First-principles data

WPS5 (space group C2/c) by MACE-MPA-0 (machine-learned potential) -> unit cell volume (Z = 4) 603.2 Å³
TaC (space group P63mc) by PBEsol -> unit cell volume (Z = 6) 165.1 Å³
Ba5In2Sb6 (space group Pbam) by r2SCAN+rVV10 -> unit cell volume 988.3 Å³, number of atoms in the cell 26
O3-lithium chromium oxide by r2SCAN+rVV10 -> unit cell volume (hexagonal axes, 12 atoms) 103.0 Å³
V(BF4)2 (space group C2/m) by r2SCAN+U+rVV10 -> unit cell volume 252.1 Å³, number of formula units Z 2
GaAlN2 (space group Cm) by SevenNet-0+D3(BJ) (machine-learned potential) -> unit cell volume 262.2 Å³, number of formula units Z 6
In2AlN2P (space group Cm) by SevenNet-0+D3(BJ) (machine-learned potential) -> unit cell volume 406.2 Å³, number of formula units Z 4
IrGaGe (space group F-43m) by PBEsol -> unit cell volume (Z = 4) 204.3 Å³
SnSiO4 (space group C2221) by PBE -> unit cell volume 417.8 Å³, number of formula units Z 4
VCoGe (space group F-43m) by PBEsol -> unit cell volume (Z = 4) 161.7 Å³
Si5C (space group P3m1) by HSE06 -> unit cell volume (Z = 1) 99.97 Å³
B2 thallium chloride by CHGNet 0.3.0 (machine-learned potential) -> unit cell volume 58.82 Å³, number of atoms in the cell 2